Simulation summary

Compound; Space group; Functional; Result
Ge (germanium); Ia-3; DFT-PBEsol; "volume of the unit cell 336.0 Å³; number of atoms in the cell 16"
TiRuGe; P-6m2; TPSS; "volume of the unit cell 44.84 Å³; number of atoms in the cell 3"
Zn2GeS4; I-4; DFT-r2SCAN; "unit-cell volume 289.5 Å³; number of atoms in the cell 14"
TiNb3Al4; Pm; DFT-r2SCAN; "unit cell volume 132.6 Å³; number of formula units Z 1"
Ga6P4AsSb; Cm; DFT-PBE; "cell volume 545.4 Å³; number of formula units Z 2; volume per atom 22.73 Å³"
caesium silver bismuth chloride double perovskite; -; vdW-DF-C09; "volume of the conventional unit cell 1233 Å³; number of formula units Z 4; volume per atom 30.83 Å³"
Tl2PbZrSe4; C2/c; DFT-r2SCAN; "unit cell volume 921.3 Å³; number of formula units Z 4"
Pt3Cu3Si2; Pmmm; PET-OMat-S (machine-learned potential); "unit cell volume 108.0 Å³; number of atoms in the cell 8"